DFT results

| Compound | Symmetry | Case | Functional | Surface ionization energy [eV] | experiment |
|---|---|---|---|---|---|
| chalcopyrite Ga0.5Al0.5P | - | (001) facet, terminated by half a plane of P over GaAl, from the bulk band edges | HSE06 | 6.13 | - |
| perovskite CaPbO3 | - | (010) facet, terminated by O over Pb, from the bulk band edges | r2SCAN | 6.31 | - |
| hawleyite (CdS) | - | (110) facet | r2SCAN | 6.25 | CdS (phase not stated): surface ionisation energy 6.7 eV (single crystal, (110) face, 1x1 surface) |
| Cd2ZnO3 | Imm2 | (110) surface, ending in half a plane of Cd over O, from the bulk band edges | r2SCAN | 5.24 | - |
| ScAs3S6 | P2_1/m | (100) facet, terminated by As over 2 S, from the bulk band edges | HSE06 | 5.41 | - |
| K2CdO(O2) | Cc | (010) surface | r2SCAN+rVV10 | 2.97 | - |
| K2PdS2 (potassium palladium sulfide) | Immm | (010) facet, terminated by S over K2Pd, from the bulk band edges | HSE06 | 6.04 | - |
| monoclinic Nb12WO33 | - | (001) facet, terminated by half a plane of O over O and Nb, from the bulk band edges | r2SCAN | 7.80 | - |
| Rb2PdBr4Cl2 | I4/mmm | (101) facet, 11.8 Å slab | r2SCAN | 6.39 | - |
| Ag2HgGeSe4 | I-42m | (100) surface, 11.8 Å film | HISS+SOC | 6.76 | - |
| KBiO2 (potassium bismuth oxide) | C2/c | (11-1) facet, terminated by K over O, from the bulk band edges | r2SCAN | 3.62 | - |
| RbSbBrF3 | P-1 | (001) facet, terminated by F over Rb, from the bulk band edges | HSE06 | 6.69 | - |